When HfC [P6₃/mmc] is calculated with DFT-r2SCAN, the net moment m per formula unit is 0.00 μ_B.
When BaCuCrTe₃ [P2₁/m] is calculated with DFT-r2SCAN (remark: other calculations of this phase find no net moment), the net moment m per formula unit is 3.0 μ_B.
We ran DFT-HSE06 on Mo₆RuCo [Pm3̄] (remark: another spin order may be lower) and found that its net moment m per formula unit is 4.15 μ_B.
We ran DFT-r2SCAN on Ti₅CrSb₂ [I4/mcm] and found that its net moment m per formula unit is 0.00 μ_B.
When Co₂CrTe₄ [P4̄2m] is calculated with vdW-DF-cx (remark: not the ground state), the net moment m per formula unit is 1.84 μ_B.
We ran r2SCAN+rVV10 on BaCu₆As₂ [P4/mmm] and found that its net moment m per formula unit is 0.00 μ_B.
When Mn₃Ga₂O₈ [C2/m] is calculated with r2SCAN+U+rVV10 (remark: the magnetic order is undecided), the net moment m per formula unit is 11.00 μ_B.
We ran r2SCAN+rVV10 on h-BN [P63/mmc] and found that its net moment m per formula unit is 0.00 μ_B.
We ran DFT-PBEsol on L10 CoPt [P4/mmm] and found that its net moment m per formula unit is 2.22 μ_B.
When KNaCdO2 [C2/m] is calculated with DFT-r2SCAN, the net moment m per formula unit is 0.00 μ_B.
When Tb₂Mg₇Ru [P4/mmm] is calculated with DFT-r2SCAN (remark: 4f moments left out), the net moment m per formula unit is 0.00 μ_B.
When Na₂BaTh₂N₄ [R3̄m] is calculated with r2SCAN+rVV10, the net moment m per formula unit is 0.00 μ_B.
We ran DFT-r2SCAN on Cu₃TaSe₂S₂ [F4̄3m] and found that its net moment m per formula unit is 0.00 μ_B.
When NaPtIr₂Te₆ [P3̄1m] is calculated with r2SCAN+rVV10, the net moment m per formula unit is 0.00 μ_B.
We ran DFT-r2SCAN on HfNiRhPd [Pmmm] and found that its net moment m per formula unit is 0.6 μ_B.
When PtFe [R3̄m] is calculated with DFT-PBEsol, the net moment m per formula unit is 3.16 μ_B.
When TiWC₂ [R3̄m] is calculated with DFT-r2SCAN, the net moment m per formula unit is 0.00 μ_B.
We ran DFT-PBEsol on MgAgAs-type ErNiSb (remark: other calculations of this phase find no net moment) and found that its net moment m per formula unit is 2.85 μ_B.
We ran r2SCAN+rVV10 on Ba₃In₉BiTe₂ [I4/mmm] and found that its net moment m per formula unit is 0.00 μ_B.
We ran r2SCAN+U+rVV10 on CoSbO₂(PO₄) [P2₁/c] (remark: the magnetic order is undecided) and found that its net moment m per formula unit is 3.00 μ_B.
When Zr35Ti36FeAl36 [R-3m] is calculated with DFT-r2SCAN (remark: the magnetic order is undecided), the net moment m per formula unit is 2.56 μ_B.
When rutile HfO₂ [P4₂/mnm] is calculated with DFT-HSE06, the net moment m per formula unit is 0.00 μ_B.
When Ag₂ZnGeTe₄ [I4̄2m] is calculated with r2SCAN+rVV10, the net moment m per formula unit is 0.00 μ_B.
When Zr3Nb2Ir3 [P63/mcm] is calculated with DFT-r2SCAN, the net moment m per formula unit is 0.00 μ_B.